{"compound": "hexagonal ZnSn", "space_group": "P63/mmc, no. 194", "method": "r2SCAN", "CIE L*": 90, "CIELAB a*": 6, "CIE 1976 b* coordinate": -3, "CIE 1976 a,b chroma": 7}
{"compound": "tetragonal Pd7GeP2", "space_group": "I4/mmm, no. 139", "method": "r2SCAN", "CIE L*": 81, "CIELAB a*": -2, "CIE 1976 b* coordinate": 9, "CIE 1976 a,b chroma": 9}
{"compound": "hexagonal Zr6TiBi2", "space_group": "P-62m, no. 189", "method": "r2SCAN", "CIE L*": 78, "CIELAB a*": 3, "CIE 1976 b* coordinate": 6, "CIE 1976 a,b chroma": 6}
{"compound": "tetragonal La2MgHf", "space_group": "P4/mmm, no. 123", "method": "r2SCAN", "CIE L*": 86, "CIELAB a*": 0.00, "CIE 1976 b* coordinate": 5, "CIE 1976 a,b chroma": 5}
{"compound": "cubic NiIn2", "space_group": "Fm-3m, no. 225", "method": "r2SCAN", "CIE L*": 76, "CIELAB a*": 1, "CIE 1976 b* coordinate": -15, "CIE 1976 a,b chroma": 15}
{"compound": "tetragonal Au2InTe4", "space_group": "I41/amd, no. 141", "method": "r2SCAN+rVV10", "CIE L*": 75, "CIELAB a*": -4, "CIE 1976 b* coordinate": 8, "CIE 1976 a,b chroma": 9}
{"compound": "tetragonal Sc4TiCu5", "space_group": "P4/mmm, no. 123", "method": "r2SCAN", "CIE L*": 70, "CIELAB a*": 5, "CIE 1976 b* coordinate": 10, "CIE 1976 a,b chroma": 12}
{"compound": "monoclinic ScHfPd4", "space_group": "C2/m, no. 12", "method": "r2SCAN", "CIE L*": 68, "CIELAB a*": 2, "CIE 1976 b* coordinate": 3, "CIE 1976 a,b chroma": 3}
{"compound": "tetragonal Fe5Rh4Pd", "space_group": "P4/mmm, no. 123", "method": "r2SCAN", "CIE L*": 80, "CIELAB a*": -1, "CIE 1976 b* coordinate": 0.00, "CIE 1976 a,b chroma": 1}
{"compound": "PuZrB4", "space_group": "P6/mmm", "method": "r2SCAN", "CIE L*": 75, "CIELAB a*": 1, "CIE 1976 b* coordinate": 3, "CIE 1976 a,b chroma": 3}
{"compound": "Pt2Sn5", "space_group": "R-3m", "method": "r2SCAN", "CIE L*": 86, "CIELAB a*": -2, "CIE 1976 b* coordinate": 0.00, "CIE 1976 a,b chroma": 2}
{"compound": "tetragonal Mg6Pd2Au", "space_group": "P42/mnm, no. 136", "method": "r2SCAN", "CIE L*": 89, "CIELAB a*": 0.00, "CIE 1976 b* coordinate": 6, "CIE 1976 a,b chroma": 6}